We ran DFT (r2SCAN) on Au6Sb3Te2Se in Cm and found that its wavenumber of the lowest-lying optical phonon at the Brillouin zone centre (negative if imaginary) is 18.59 cm-1.
We ran DFT (r2SCAN) on As3Cs2NaO9 in P213 (temperature: 300) and found that its κL along c at 300 K (r2SCAN-BTE) is 0.38 W/(m K).
When Pb-site Bi (Bi_Pb) in O9Pb3Ti2Zr in Cm (Wyckoff site 2a, (x, y, z) = (0, 0, 0), atomic chemical potentials minimizing the defect formation energy) is calculated with r2SCAN with HSE06 band edges (remark: further charges may be stable), the formation energy (charge +1, Fermi level at VBM) is -1.81 eV.
When BiNiPd6 in P4/mmm (under uniaxial strain of -1% in the [001] direction) is calculated with DFT (PBEsol), the computed band gap is 0.00 eV.
We ran DFT (r2SCAN) on V2Ni8As in C2/m and found that its Vzz(V) is 1.50 ×10²¹ V/m², its V quadrupolar asymmetry parameter ηQ is 0.19, its abs(CQ) for V is 1.89 MHz, its position of the highest-frequency peak in the vanadium NQR spectrum is 0.403 MHz, its Vzz(As) is 4.31 ×10²¹ V/m² and its As quadrupolar asymmetry parameter ηQ is 0.03.
When CaCo3Si2 in P6/mmm is calculated with DFT (r2SCAN), the formation energy per atom is -0.37 eV atom⁻¹.
We ran DFT (r2SCAN) on FeMg13 in C2/m and found that its computed band gap is 0.00 eV.
We ran DFT (r2SCAN) on Ba2OS3Ta in Immm and found that its interband imaginary permittivity ε″ at 0.5 eV is 0.15, its interband imaginary permittivity ε″ at 0.75 eV is 0.27, its interband imaginary permittivity ε″ at 1 eV is 0.42, its interband imaginary permittivity ε″ at 1.25 eV is 0.45, its interband imaginary permittivity ε″ at 1.5 eV is 0.29 and its interband imaginary permittivity ε″ at 2 eV is 0.22.